DFT results

| crystal | space group | theory | result |
|---|---|---|---|
| pyrite-type platinum dinitride | - | r2SCAN | nearest neighbours (N–N) 1.42 Å; nearest neighbours (Pt–N) 2.08 Å |
| Ag3P2S8 | P-3m1 | r2SCAN+rVV10 | nearest neighbours (P–S) 1.97 Å; nearest neighbours (Ag–S) 2.55 Å |
| Ta4Nb3Ru | P4/mmm | r2SCAN | nearest neighbours (Ta–Ru) 2.78 Å; nearest neighbours (Ta–Nb) 2.82 Å |
| silver bismuth diselenide | Fdd2 | r2SCAN+rVV10 | nearest neighbours (Bi–Se) 2.76 Å; nearest neighbours (Ag–Se) 2.77 Å |
| Sr2Mg3Au2 | C2/m | r2SCAN | nearest neighbours (Mg–Au) 2.81 Å; nearest neighbours (Sr–Au) 3.27 Å |
| Rh2Sn | Pnma | r2SCAN | nearest neighbours (Rh–Sn) 2.64 Å |
| Ba2Pd3InGa4 | P-4m2 | r2SCAN | nearest neighbours (Pd–Ga) 2.59 Å; nearest neighbours (In–Ga) 2.72 Å; nearest neighbours (Ba–Ga) 3.44 Å |
| La2Ga6Al | P-3m1 | r2SCAN | nearest neighbours (Ga–Ga) 2.64 Å; nearest neighbours (Ga–Al) 2.69 Å; nearest neighbours (La–Ga) 3.23 Å |